First-principles data

Compound; Symmetry; Case; Theory; Work function [eV]
(20-1)-oriented Ga4Au2Ca3 surface; C2/m; outermost layer Au, subsurface Ca; r2SCAN; 3.69